First-principles data

Formula	Symmetry	Theory	Result
Cr₂S₂Br	Pnma	r²SCAN	cell volume V 401.6 Å³; number of formula units Z 4
Mn2PtPd3Ni6	Pmm2	GGA-PBE	unit cell volume (12 atoms) 155.4 Å³; volume per atom 12.95 Å³